compound & space group & theory & a-axis lattice thermal conductivity at 300 K (BTE, HSE06) [W/m·K] & bb component of the lattice thermal conductivity tensor at 300 K (BTE with HSE06 force constants) [W/m·K] & c-axis κl at T = 300 K obtained by solving the BTE at the HSE06 level [W/m·K] & Λ at κ_cum/κL = 0.5 (HSE06 phonon BTE, 300 K) [nm] & orientation-averaged phonon thermal conductivity at 300 K excluding phonon-isotope scattering (BTE with the HSE06 hybrid functional) [W/m·K] & fraction of the scattering of heat-carrying phonons arising from four-phonon (4ph) processes in an HSE06 Boltzmann transport calculation at 300 K [%] \\
\hline
Y3CuSnS7 & P63 & HSE06 hybrid DFT & 1.15 & 1.15 & 1.43 & 25.0 & 1.26 & 8.1 \\
AgCuInGaTe4 & I-4 & HSE06 hybrid DFT & 3.80 & 3.80 & 3.81 & 146.0 & 3.82 & 18.2 \\